Computed values

Tb/AlSb(001) metal-semiconductor junction | r²SCAN with HSE06 band edges (remark: this method failed a lab check: a barrier's change between two contacts on one III–V crystal; this method failed a lab check: a barrier's change between two nitrides or other such compounds on Si or Ge; 4f levels left out) | n-SBH: 0.53 eV | p-SBH: 1.04 eV
Fm-3m HoS(100) contact to P4/nmm WO3(001) | r²SCAN+rVV10 with HSE06 band edges (remark: this method failed a lab check: a barrier's change between two metals on one substrate; 4f levels left out) | n-SBH: -0.871 eV | p-SBH: 2.53 eV
P6_3/mmc Hf(10-11) contact to Pnma SrSnO3(001) | r²SCAN+rVV10 with HSE06 band edges (remark: this method failed a lab check: a barrier's change between two metals on one substrate) | n-SBH: -0.444 eV | p-SBH: 4.02 eV
Pm-3m LaSn3(100) contact to Pnma GeSe(100) | r²SCAN+rVV10 with HSE06 band edges (remark: this method failed a lab check: a barrier's change between two metals on one substrate) | n-SBH: 0.396 eV | p-SBH: 0.936 eV
Sc0.8Sn0.2O1.6/4H-SiC gate stack | r²SCAN with hybrid band edges (remark: a learned potential made the glass; this method failed a lab check: barrier for electrons) | electron injection barrier: 0.489 eV
Pm-3m TmTl(110) on Pnma Sr2Si(100) | r²SCAN+rVV10 with HSE06 band edges (remark: this method failed a lab check: a barrier's change between two metals on one substrate; 4f levels left out) | n-SBH: 0.209 eV | p-SBH: 0.583 eV
Pm-3m Ti3AlN(110) contact to R-3m BaTiF6(01-12) | r²SCAN+rVV10 with HSE06 band edges (remark: this method failed a lab check: a barrier's change between two metals on one substrate) | n-SBH: 0.472 eV | p-SBH: 6.17 eV
α-FeSi2/Si(110) metal-semiconductor junction | r²SCAN with HSE06 band edges | n-SBH: 0.525 eV | p-SBH: 0.594 eV; vs observed: FeSi2 on Si: Schottky barrier for electrons = 0.67 eV (n-type Si)